Sr3In2P4 [Pnnm], temperature: 600, carriers: holes, doping: 19; DFT (r2SCAN); AMSET p-type PF_best/PF_worst at 600 K and the optimal doping for the best axis 4.6; p-type zT_max at 600 K for an assumed κ_lat 0.27; DP constant for holes 2.4 eV; electronic dielectric constant supplied to AMSET 8.5